First-principles data

V6O7F5 (Pm)
functional: HSE06
sizes of the largest moments within atomic spheres (V): 1.49 μB

potassium strontium mercury fluoride (K2SrHgF8) (P2/m)
functional: HSE06
sizes of the largest moments within atomic spheres (Hg): 0.54 μB
sizes of the largest moments within atomic spheres (F): 0.25 μB